Computed values

PBEsol predicts that tetragonal Sn2MnBa in I4/mmm has a unit cell volume of 468.6 Å³ and a number of formula units Z of 4.
r2SCAN+U predicts that Na5Ce3O8 in R-3m has a unit cell volume (hexagonal axes) of 697.9 Å³ and a number of atoms in the cell of 48.
r2SCAN predicts that monoclinic Cu2AgFrSe2 in C2/m has a unit cell volume of 386.7 Å³ and a number of atoms in the cell of 12.
r2SCAN predicts that tetragonal Pt4B in P4/nmm has a unit cell volume (10 atoms) of 139.2 Å³ and a volume per atom of 13.92 Å³.
PBEsol+D3 predicts that Ga3AlP2As2 in Amm2 has a unit cell volume (16 atoms) of 343.6 Å³.
r2SCAN gives BiSb3S3Te3 in Imm2 a unit cell volume of 563.1 Å³, a number of formula units Z of 2 and a volume per atom of 28.16 Å³.
r2SCAN+rVV10 gives ε-SnCu3 in Pmmn a unit cell volume (8 atoms) of 110.6 Å³ and a volume per atom of 13.83 Å³.
r2SCANh gives rhombohedral In24Sc7LuS48 in R3 a unit cell volume (hexagonal axes, 240 atoms) of 5275 Å³.
r2SCAN gives hexagonal Fe2ThGeC in P63/mmc a unit cell volume of 161.6 Å³, a number of formula units Z of 2 and a volume per atom of 16.16 Å³.
r2SCAN+rVV10 gives NbReSeTe3 in P3m1 a unit cell volume of 150.6 Å³ and a number of formula units Z of 1.
SevenNet-l3i5 (machine-learned potential) gives rhombohedral SnCdSeTe in R3m a unit cell volume (hexagonal axes) of 337.2 Å³, a number of atoms in the cell of 12 and a volume per atom of 28.10 Å³.
r2SCAN gives tetragonal WSiGe2 in P-4m2 a unit cell volume of 89.51 Å³ and a number of atoms in the cell of 4.